Simulation summary

Compound  Symmetry  System  Method  Computed energy gap [eV]
CsRb2TlRe4Te10  R3, #146  -  HSE06  1.6
Li2SrZrO4 (lithium strontium zirconium oxide)  I-42m, #121  -  HSE06  6.0
Ba4LaTa3O12 (barium lanthanum tantalum oxide)  Im-3m, #229  -  r2SCAN  0.0
Cs2GeICl3  Pnma, #62  -  DD-RSH-CAM with spin-orbit coupling  4.2
antifluorite sodium sulfide  Fm-3m, #225  -  GW (G0W0 from r²SCAN)  4.7
Sr3PtIn3Sn2 intermetallic  P-62m, #189  uniaxially strained by +1% along [0001]  LDA  0.0
RuCu2 intermetallic  P-3m1, #164  -  PBEsol  0.0
LuRu2P2 (lutetium ruthenium phosphide)  I4/mmm, #139  -  BLYP+U  0.0
GdNiGa4Ge2  R-3m  -  r2SCAN  0.0
Sr3Ti2ZrO9 (strontium titanium zirconium oxide)  P-3m1, #164  -1.2% equibiaxial strain in (0001)  GW (G0W0 from HSE06)  4.2
(Br5)(AsF6)  C2/c, #15  -  HSE06  2.7
CaSn2S3 (calcium tin sulfide)  P-3m1, #164  -  HSE06  0.9